Simulation summary

| formula | space group | functional | unit cell volume (Z = 4) [Å³] |
|---|---|---|---|
| Ca2Ga2O5 | Ima2 | r2SCAN | 434.5 |